Calculated properties

DFT (r2SCAN) gives wurtzite-stannite Cu2MgSiSe4 a unit cell volume of 351.5 Å³ and a number of formula units Z of 2.
DFT (r2SCAN) gives BaRh2Cu (R3m, rhombohedral) a unit cell volume (hexagonal axes) of 270.6 Å³, a number of atoms in the cell of 12 and a volume per atom of 22.55 Å³.